Computed values

Crystal, Symmetry, Theory, Result
ZrTe2, P63mc, r2SCAN+rVV10, ε2^inter(0.5 eV) 0.07; ε2^inter(0.75 eV) 3.9; ε2^inter(1 eV) 13; ε2^inter(1.25 eV) 26; ε2^inter(1.5 eV) 26; ε2^inter(2 eV) 7.0
ScFe2Al4, I4/mmm, r²SCAN, ε2^inter(3 eV) 16; ε2^inter(5 eV) 13
Y4CAsSe2, P2/m, r²SCAN, ε2^inter(0.5 eV) 2.9; ε2^inter(0.75 eV) 2.3; ε2^inter(1 eV) 0.95; ε2^inter(1.25 eV) 0.61; ε2^inter(1.5 eV) 0.63; ε2^inter(2 eV) 4.9
ZrPt9Sn2, P4/mmm, r²SCAN, ε2^inter(0.5 eV) 18; ε2^inter(0.75 eV) 20; ε2^inter(1 eV) 28; ε2^inter(1.25 eV) 37; ε2^inter(1.5 eV) 34; ε2^inter(2 eV) 40
Gd6C3Cl5, C2/m, r²SCAN, ε2^inter(0.5 eV) 4.7; ε2^inter(0.75 eV) 11; ε2^inter(1 eV) 3.6; ε2^inter(1.25 eV) 2.1; ε2^inter(1.5 eV) 3.2; ε2^inter(2 eV) 4.0
V2W4Mo3, P-3m1, r²SCAN, ε2^inter(0.5 eV) 48; ε2^inter(0.75 eV) 36; ε2^inter(1 eV) 41; ε2^inter(1.25 eV) 38; ε2^inter(1.5 eV) 34; ε2^inter(2 eV) 26
Zr6NiAl2, P-62m, r²SCAN, ε2^inter(0.5 eV) 50; ε2^inter(0.75 eV) 36; ε2^inter(1 eV) 23; ε2^inter(1.25 eV) 22; ε2^inter(1.5 eV) 24; ε2^inter(2 eV) 25
Sr2Pd3AgSn4, P-4m2, r²SCAN, ε2^inter(3 eV) 4.5; ε2^inter(5 eV) 6.1
La3SnN2, Pmmn, r2SCAN+rVV10, ε2^inter(0.5 eV) 9.3; ε2^inter(0.75 eV) 7.5; ε2^inter(1 eV) 7.1; ε2^inter(1.25 eV) 4.8; ε2^inter(1.5 eV) 3.6; ε2^inter(2 eV) 9.8
Ti6ZnBi, P-6m2, r²SCAN, ε2^inter(3 eV) 14; ε2^inter(5 eV) 9.0
TaCu5Zn4, P4/mmm, r²SCAN, ε2^inter(3 eV) 13; ε2^inter(5 eV) 7.4
Ca5ZnIn4, P4/mmm, r²SCAN, ε2^inter(0.5 eV) 32; ε2^inter(0.75 eV) 12; ε2^inter(1 eV) 12; ε2^inter(1.25 eV) 13; ε2^inter(1.5 eV) 17; ε2^inter(2 eV) 11
ScRuIn, Cmcm, r²SCAN, ε2^inter(0.5 eV) 39; ε2^inter(0.75 eV) 39; ε2^inter(1 eV) 32; ε2^inter(1.25 eV) 33; ε2^inter(1.5 eV) 24; ε2^inter(2 eV) 22
Hf2TiN, Immm, r²SCAN, ε2^inter(3 eV) 13; ε2^inter(5 eV) 6.5
Sr2Au4Sn3Sb, P-4m2, r²SCAN, ε2^inter(0.5 eV) 89; ε2^inter(0.75 eV) 51; ε2^inter(1 eV) 31; ε2^inter(1.25 eV) 19; ε2^inter(1.5 eV) 15; ε2^inter(2 eV) 13
BaCuAl2, R-3m, r²SCAN, ε2^inter(0.5 eV) 27; ε2^inter(0.75 eV) 17; ε2^inter(1 eV) 16; ε2^inter(1.25 eV) 14; ε2^inter(1.5 eV) 11; ε2^inter(2 eV) 11